{"compound": "InCrFBr2", "space_group": "#123", "method": "CHGNet 0.3.0 (machine-learned potential)", "C11 [GPa]": 21.19, "C12 [GPa]": 28.10, "C13 [GPa]": 14.93, "C33 [GPa]": 95.84, "C44 [GPa]": 4.40}
{"compound": "SiB6", "space_group": "Pm-3m", "method": "B3LYP", "remark": "from a calculation that gave no moduli", "C11 [GPa]": 418, "C12 [GPa]": 18.2, "C13 [GPa]": 18.2, "C33 [GPa]": 418, "C44 [GPa]": -5.4, "C66 [GPa]": -5.4}
{"compound": "Au3Cu2", "space_group": "#164", "method": "MACE-MPA-0 (machine-learned potential)", "C11 [GPa]": 132.3, "C12 [GPa]": 116.0, "C13 [GPa]": 73.88, "C33 [GPa]": 190.8, "C44 [GPa]": 12.68}
{"compound": "FeGe(OH)6", "space_group": "P1", "method": "r2SCAN+rVV10", "remark": "in the model cell's axes, which needn't be the real crystal's", "C11 [GPa]": 174, "C12 [GPa]": 42.7, "C13 [GPa]": 46.5, "C33 [GPa]": 190, "C44 [GPa]": 39.5, "C66 [GPa]": 42.9}